Crystal  Symmetry  Functional  Result
trigonal Ti2VC3  P-3m1, no. 164  WC  unit cell volume (Z = 1) 57.26 Å³
hexagonal MnPd3Cu3  P63/m, no. 176  r2SCAN meta-GGA  unit cell volume 189.3 Å³; number of formula units Z 2; volume per atom 13.52 Å³
triclinic CuMoTe2S6  P1, no. 1  r2SCAN+rVV10  unit-cell volume 1940 Å³; number of formula units Z 8
NiGe3  Cmce  r2SCAN meta-GGA  cell volume 500.2 Å³; number of atoms in the cell 32
orthorhombic C2H3P5O2  P212121, no. 19  rVV10  volume of the conventional unit cell (Z = 4) 751.1 Å³
tetragonal Ti3Pd5  P4/mmm, no. 123  r2SCAN meta-GGA  unit-cell volume (8 atoms) 122.8 Å³
orthorhombic Cd3Pd3Zn2  Immm, no. 71  HISS  unit cell volume (Z = 2) 263.1 Å³
orthorhombic Ba2MnPaS5  Cmc21, no. 36  r2SCAN+rVV10  volume of the unit cell 953.6 Å³; number of formula units Z 4